DFT results

r2SCAN, for the best-conducting or the mean polarisation predicts that tetragonal RbNaMgSb (space group P4/nmm) has a photon energy for an interband contribution of 1 to the imaginary permittivity (light polarized along the best-conducting direction or polarization-averaged) of 1.71 eV and an energy of the lowest-lying plasmon mode for the most conducting or the mean polarization of 1.12 eV.